Compound	Symmetry	Method	Permittivity at 633 nm (ε1)	Permittivity at 633 nm (ε2)
SrLa₂Rh₂	C2/m, monoclinic	r2SCAN	2.3	15
V6SiP	Pm-3	r2SCAN	4.2	33
MoPd₉Cu₂	P4/mmm, tetragonal	r2SCAN	-12	27
Gd₂Co₂Hg	Cmmm, orthorhombic	r2SCAN	0.59	18
ordered ThSb₀.₅As₀.₂₅P₀.₂₅	P2/m, monoclinic	r2SCAN+rVV10	4.7	6.1
TaPdPt₆	P4/mmm, tetragonal	r2SCAN	0.31	47
LaRhIn	C2/m, monoclinic	r2SCAN	1.5	21
ScRh₆Ga₅	Cmmm, orthorhombic	r2SCAN	5.7	16
Sc₂MnSi₃	P6₃/mmc, hexagonal	r2SCAN	9.4	17
TlAgI₃	P2₁/m, monoclinic	r2SCAN+rVV10	2.0	1.2
Sc₃N₂S	P3̄m1, trigonal	r2SCAN	-0.20	3.0
Pd₂Ga₃	P3̄m1, trigonal	r2SCAN	2.9	24
SrIn2Ga2	I4/mmm	r2SCAN	-2.4	21
ZrTiCSe	P6̄m2, hexagonal	r2SCAN	1.9	10
La₁₂Ni₆Au	Im3̄, cubic	r2SCAN	-8.4	17
Mn₃Rh	Immm, orthorhombic	r2SCAN	5.4	33
Cu₃Sn₄	R3̄m, rhombohedral	r2SCAN	-26	26
ScPdSn	P6̄2c, hexagonal	r2SCAN	7.3	24
La₂Pd₃GaAs₄	P4̄m2, tetragonal	r2SCAN	2.5	17
TaNb₁₄In	P4/mmm, tetragonal	r2SCAN	-12	23
Ca2Ir4Ga3Ge	P-4m2	r2SCAN	-2.3	24
Mn₂ZnGe	P4/mmm, tetragonal	r2SCAN	4.7	19
La₄PtAg₃	Pmm2, orthorhombic	r2SCAN	-5.7	9.5
ScRhCuAl	F4̄3m, cubic	r2SCAN	-3.7	8.1